{"compound": "BaCaBi₃", "space_group": "Pnna, #52", "method": "r2SCAN+rVV10", "5p orbital population per Ba atom (occupied states)": 6.0, "mean energy of the filled barium 5p states measured from the Fermi level [eV]": -13.92, "6s orbital population per Bi atom (occupied states)": 1.9, "mean energy of the filled bismuth 6s states measured from the Fermi level [eV]": -10.61, "6p orbital population per Bi atom (occupied states)": 3.9, "mean energy of the filled bismuth 6p states measured from the Fermi level [eV]": -2.16}
{"compound": "C₂N₂S", "space_group": "Pbca, #61", "method": "HSE06+D3(BJ)", "calculated lowest direct bandgap [eV]": 4.936}
{"compound": "ordered GaP₀.₅As₀.₂₅Sb₀.₂₅", "space_group": "P3m1, #156", "system": "under uniaxial strain of +2% in the [11̄00] direction", "method": "CAM-B3LYP", "E(ε) − E(0) [meV per atom]": 4.066, "uniaxial stress (+ tensile, − compressive) [GPa]": 2.833}
{"compound": "NpSeF", "space_group": "P6̄m2, #187", "method": "r2SCAN", "energy above the convex hull [meV per atom]": 0.0, "cohesive energy [eV/atom]": 5.56, "mass per unit volume [g/cm³]": 9.12, "formation energy E_f calculated with spin–orbit coupling (SOC) [eV/atom]": -2.890}
{"compound": "ZrSiTe₄", "space_group": "Cmc2₁, #36", "method": "HSE06", "calculated VBM–CBM gap [eV]": 0.8}
{"compound": "Mn₂FeSn₃", "space_group": "Cmmm, #65", "method": "HSE12s", "D(E) averaged from about 0.2 eV below to about 0.2 eV above E_F [states/eV per atom]": 0.331, "spin polarization near the Fermi level [%]": -0.75, "maximum atom-resolved spin moment [μ_B]": 4.323}
{"compound": "Pd₂HfSn", "space_group": "P4/mmm, #123", "method": "HSE06", "calculated VBM–CBM gap [eV]": 0.0}
{"compound": "Sr₄Ti₄O₁₁", "space_group": "Amm2, #38", "method": "MACE-MPA-0 (machine-learned potential)", "minimum optical phonon frequency ω_min at the Γ point (imaginary modes negative) [cm-1]": 17.56}